Calculated properties

[DFT-r2SCAN] NaNi4H8 in No. 119: cell volume (26 atoms) = 212.7 Å³
[DFT-r2SCAN] LiPrAsH in No. 129: unit cell volume = 137.5 Å³, number of atoms in the cell = 8
[DFT-PBEsol] L10 CoPt: volume of the unit cell (2 atoms) = 25.97 Å³, volume per atom = 12.98 Å³
[DFT-PBEsol] hexagonal trisodium bismuthide in No. 194: cell volume = 244.6 Å³, number of atoms in the cell = 8, volume per atom = 30.58 Å³
[r2SCAN+D3] CdCl2-type iron dichloride (remark: D3 may have made this false): unit cell volume (hexagonal axes, Z = 3) = 190.4 Å³, volume per atom = 21.16 Å³
[WC] strontium disulfide (SrS2) in No. 140: cell volume = 279.8 Å³, number of formula units Z = 4
[DFT-PBEsol] Fe2CoNi in No. 123: cell volume = 43.93 Å³, number of atoms in the cell = 4
[DFT-r2SCAN] PdSn in No. 194: cell volume = 80.46 Å³, number of formula units Z = 2
[r2SCAN+D4] molybdenum(VI) nitride trichloride (MoNCl3) in No. 2: unit cell volume (20 atoms) = 499.6 Å³, volume per atom = 24.98 Å³
[SevenNet-l3i5 (machine-learned potential)] Ga2S2Te in No. 109: volume of the conventional unit cell = 543.2 Å³, number of atoms in the cell = 20
[DFT-r2SCAN] CeBiHf6Si8O32 in No. 82: conventional cell volume = 1074 Å³, number of formula units Z = 2
[revTPSS] Y5Ge4 in No. 62: unit cell volume (36 atoms) = 852.1 Å³
[r2SCAN+rVV10] NaTl2AsCl6 in No. 148: unit-cell volume (hexagonal axes) = 794.7 Å³, number of formula units Z = 3, volume per atom = 26.49 Å³
[DFT-PBEsol] Ta2WCu in No. 123: volume of the unit cell (4 atoms) = 62.61 Å³, volume per atom = 15.65 Å³
[DFT-PBE] Ba2ZrTiO6 in No. 99: conventional cell volume = 143.4 Å³, number of atoms in the cell = 10
[DFT-r2SCAN] Ba2TaSnO6 in No. 123: conventional cell volume = 145.2 Å³, number of formula units Z = 1, volume per atom = 14.52 Å³
[DFT-PBEsol] TiGeSi in No. 43: volume of the conventional unit cell (Z = 8) = 350.9 Å³
[DFT-r2SCAN] BaCaGe in Pnma: unit cell volume (12 atoms) = 400.2 Å³
[DFT-r2SCAN] Ru2O5 in No. 15: unit cell volume (28 atoms) = 296.0 Å³, volume per atom = 10.57 Å³
[optB88-vdW] PbSnSSe in P2/m: unit-cell volume (8 atoms) = 219.4 Å³, volume per atom = 27.43 Å³
[r2SCAN+D3(BJ)-ATM] Sc3Y2Al2N7 in No. 160: unit cell volume (hexagonal axes, Z = 3) = 475.1 Å³, volume per atom = 11.31 Å³
[DFT-r2SCAN] ThMnNiSi2 in No. 131: cell volume (10 atoms) = 166.5 Å³
[r2SCAN+rVV10] K2S3O10 in No. 5: unit cell volume (30 atoms) = 476.4 Å³
[r2SCAN+D3(BJ)] HfTaS3Se in Cm: cell volume (12 atoms) = 256.6 Å³